Computed values

[r²SCAN+rVV10] La2O2Te (space group P-3m1): unit cell volume = 111.9 Å³, number of atoms in the cell = 5, volume per atom = 22.38 Å³
[LDA] Al3NAs2 (space group I-4m2): volume of the unit cell = 206.1 Å³, number of formula units Z = 2
[r²SCAN+rVV10] Lu2In (space group P6_3/mmc): unit cell volume (Z = 2) = 153.2 Å³, volume per atom = 25.54 Å³
[r²SCAN] Y2Pt4ZnAl3 (space group P-4m2): cell volume V = 181.3 Å³, number of atoms in the cell = 10, volume per atom = 18.13 Å³